First-principles data

Ag₂SnS₂Te (No. 36), under uniaxial strain of +1.5% in the [100] direction by GGA-PBEsol => mean atomic volume 26.3 Å³/atom
C14H8Br6 (P-1) by r2SCAN+rVV10 => CBM effective mass 3.70 m₀